r2SCAN shifted to the HSE06 gap run on cubic RbCuH2 (Fd-3m) finished: refractive index at long wavelengths = 2.06, electronic permittivity = 4.26, refractive index at 589 nm = 2.16, Abbe number = 15, onset of direct absorption at 1 per μm = 3.77 eV, theoretical onset above band gap = 0.14 eV
PBEsol on HSE06 bands + SOC run on rhombohedral boron monosulfide finished: electron mobility at 300 K (mean over directions) = 157.3 cm²/(V s), electron mobility at 300 K (in the basal plane) = 194.7 cm²/(V s), electron mobility at 300 K (along c) = 82.40 cm²/(V s), hole mobility at 300 K (mean over directions) = 164.4 cm²/(V s), hole mobility at 300 K (in the basal plane) = 91.20 cm²/(V s)